Simulation summary

* Ca4Pd2AgAu intermetallic (R-3m): DFT-r2SCAN plasma frequency 5.40 eV, rms Fermi velocity 7.08 ×10⁵ m/s, resistivity times mean free path 13.7 ×10⁻¹⁶ Ω m², lowest plasma frequency 5.38 eV, highest plasma frequency 5.46 eV, resistivity times mean free path along best axis 13.7 ×10⁻¹⁶ Ω m²
* copper zinc fluoride CuZn2F8 (C2/m): DFT-r2SCAN plasma frequency 1.60 eV, rms Fermi velocity 2.33 ×10⁵ m/s, resistivity times mean free path 46.3 ×10⁻¹⁶ Ω m², lowest plasma frequency 0.38 eV, highest plasma frequency 2.24 eV, resistivity times mean free path along best axis 25.1 ×10⁻¹⁶ Ω m²
* La4Pd10In21 (C2/m): DFT-r2SCAN plasma frequency 3.31 eV, rms Fermi velocity 5.32 ×10⁵ m/s, resistivity times mean free path 25.7 ×10⁻¹⁶ Ω m², lowest plasma frequency 1.94 eV, highest plasma frequency 4.94 eV, resistivity times mean free path along best axis 12.2 ×10⁻¹⁶ Ω m²
* ScIr2Ga intermetallic (P4/mmm): DFT-r2SCAN plasma frequency 3.19 eV, rms Fermi velocity 5.57 ×10⁵ m/s, resistivity times mean free path 31.5 ×10⁻¹⁶ Ω m², lowest plasma frequency 2.78 eV, highest plasma frequency 3.88 eV, resistivity times mean free path along best axis 20.9 ×10⁻¹⁶ Ω m²
* V2MnFeIr2Al2 (P-4m2): DFT-r2SCAN plasma frequency 1.67 eV, rms Fermi velocity 2.45 ×10⁵ m/s, resistivity times mean free path 45.2 ×10⁻¹⁶ Ω m², lowest plasma frequency 1.60 eV, highest plasma frequency 1.70 eV, resistivity times mean free path along best axis 43.9 ×10⁻¹⁶ Ω m²
* MgZrGa2 intermetallic (P4/mmm): DFT-r2SCAN plasma frequency 5.51 eV, rms Fermi velocity 8.85 ×10⁵ m/s, resistivity times mean free path 15.2 ×10⁻¹⁶ Ω m², lowest plasma frequency 5.31 eV, highest plasma frequency 5.89 eV, resistivity times mean free path along best axis 14.2 ×10⁻¹⁶ Ω m²
* Y4Ni2Pd intermetallic (I-42d): DFT-r2SCAN plasma frequency 1.79 eV, rms Fermi velocity 2.29 ×10⁵ m/s, resistivity times mean free path 39.4 ×10⁻¹⁶ Ω m², lowest plasma frequency 1.70 eV, highest plasma frequency 1.94 eV, resistivity times mean free path along best axis 38.6 ×10⁻¹⁶ Ω m²
* rubidium lead plutonium sulfide Rb3PbPu3S8 (R-3m): r2SCAN+rVV10 plasma frequency 0.24 eV, rms Fermi velocity 0.34 ×10⁵ m/s, resistivity times mean free path 369 ×10⁻¹⁶ Ω m², lowest plasma frequency 0.03 eV, highest plasma frequency 0.29 eV, resistivity times mean free path along best axis 248 ×10⁻¹⁶ Ω m²